First-principles data

Task: estimate the r2SCAN meta-GGA result for Sr₂VO₃(PO₄) (Cm, #8).
Answer: Fröhlich electron-phonon coupling parameter for holes 8.85 and average LO phonon energy 53 meV

Task: estimate the r²SCAN+rVV10 result for TeO₃(011̄2) covered by NiSb₂(010), lattice match 2 (remark: this method failed a lab check: work of separation).
Answer: work of separation 2.08 J/m2